Computed values

[GW (G₀W₀@r²SCAN)] Sr2CuO3 [Immm]: quasiparticle weight at valence top = 0.68, quasiparticle weight at conduction bottom = 0.64
[GW (G₀W₀@HSE06)] RhSb2 [P21/c]: quasiparticle weight at valence top = 0.79, quasiparticle weight at conduction bottom = 0.77